Simulation summary

Crystal & Symmetry & Case & Theory & Remark & Result \\
\hline
Au$_2$GaLa & P6$_3$/mmc & - & r²SCAN & - & number of electrons in occupied 5d states per La atom 2.1; barycentre of the filled part of the La 5d band referenced to the Fermi energy -2.89 eV; number of electrons in occupied 4f states per La atom 0.2; barycentre of the filled part of the La 4f band referenced to the Fermi energy -2.39 eV; number of electrons in occupied 5d states per Au atom 9.5; barycentre of the filled part of the Au 5d band referenced to the Fermi energy -4.92 eV \\
PuSi$_2$ & P6/mmm & point defect V$_{Si}$ (q = 0), 36-site supercell & HSE06 & not the ground state; doubtful & cell spin magnetic moment 60.6 μ_B \\